crystal, space group, system, method, work function φ [eV]
BaPdCuSb2, "P4/nmm, #129", "(100) surface plane, slab thickness = 9.3 Å", HSE06, 3.88